DFT results

compound	space group	method	result
PbZn<sub>3</sub>Se<sub>2</sub>Te<sub>2</sub>	#6	r2SCAN	volume of the unit cell 230.9 Å³; number of atoms in the cell 8
SrTa<sub>3</sub>Au	#51	r2SCAN	conventional cell volume 1901 Å³; number of atoms in the cell 80
diamond-cubic Ge	Fd-3m	PBE	unit cell volume (8 atoms) 191.7 Å³
FeCoB	#8	PET-OMat-S (machine-learned potential)	conventional cell volume (Z = 8) 212.3 Å³
LiScTi<sub>2</sub>O<sub>6</sub>	#146	r2SCAN	unit cell volume (hexagonal axes) 313.5 Å³; number of formula units Z 3
ZrZn2Ga	P4/mmm	PBEsol	unit cell volume 64.17 Å³; number of atoms in the cell 4
AlSeF	#12	rVV10	conventional cell volume (Z = 4) 235.9 Å³
SiAsPO7	P21	MACE-MPA-0 (machine-learned potential)	unit cell volume 210.9 Å³; number of atoms in the cell 20
KBaPS<sub>4</sub>	#62	r2SCAN	unit cell volume (28 atoms) 796.3 Å³
Cu2TiO3	C2/m	r2SCANh	cell volume V (24 atoms) 274.8 Å³
TaNb<sub>3</sub>W<sub>8</sub>	#8	PET-OMAD-S (machine-learned potential)	cell volume 390.5 Å³; number of formula units Z 2
actinium oxychloride	#129	r2SCAN	cell volume 129.4 Å³; number of atoms in the cell 6
CrVO<sub>3</sub>	#155	r2SCAN+U	volume of the conventional unit cell (hexagonal axes, 30 atoms) 298.2 Å³; volume per atom 9.940 Å³
Cd5S3SeTe	Imm2	Stillinger-Weber (force field)	cell volume V (20 atoms) 541.0 Å³; volume per atom 27.05 Å³
ordered BaMgTe<sub>0.5</sub>Se<sub>1.5</sub>	#6	PBEsol	cell volume (8 atoms) 225.9 Å³
Ba<sub>8</sub>Sr<sub>7</sub>Bi<sub>8</sub>In<sub>8</sub>TiO<sub>48</sub>	#1	B3LYP	cell volume (Z = 1) 1229 Å³; volume per atom 15.36 Å³
BaLa<sub>2</sub>O<sub>4</sub>	#62	r2SCAN	volume of the conventional unit cell 502.0 Å³; number of atoms in the cell 28
B2 germanium telluride	-	r2SCAN+D4	unit cell volume (Z = 1) 49.32 Å³; volume per atom 24.66 Å³
ZnAl<sub>4</sub>P<sub>2</sub>Se<sub>4</sub>	#21	r2SCAN	volume of the unit cell 501.2 Å³; number of atoms in the cell 22; volume per atom 22.78 Å³
Ga<sub>3</sub>NP<sub>2</sub>	#44	PBEsol	unit-cell volume (Z = 2) 201.2 Å³; volume per atom 16.77 Å³
BaCaCdBiAs	#36	r2SCAN	unit cell volume 651.2 Å³; number of formula units Z 4
SiSeS	#46	r2SCAN+rVV10	cell volume 317.2 Å³; number of atoms in the cell 12; volume per atom 26.43 Å³
double perovskite La<sub>2</sub>CoRuO<sub>6</sub>	-	r2SCAN+U	unit cell volume (20 atoms) 249.6 Å³
RhIrAl<sub>2</sub>	#225	PBE	cell volume V (Z = 4) 218.1 Å³